Computed values

formula & space group & case & functional & remark & result \\
\hline
monoclinic Ga2S3 & Cc, #9 & [010] axis strained uniaxially by -0.5% & r2SCAN & - & lowest zone-center optical phonon frequency (negative if imaginary) 73.60 cm⁻¹ \\
Cu2PtFe & I-4m2, #119 & - & r2SCAN & metallic, and in good metals electrons carry most of the heat & K/G 3.02; speed of sound (longitudinal) 4.72 km s⁻¹; transverse sound velocity 2.26 km s⁻¹; mean sound speed 2.54 km s⁻¹; T_Debye 324 K; amorphous limit of the lattice thermal conductivity 0.94 W m-1 K-1 \\